First-principles data

IrHf2 in I4/mmm
functional: DFT-HSE06
unit cell volume (6 atoms): 112.3 Å³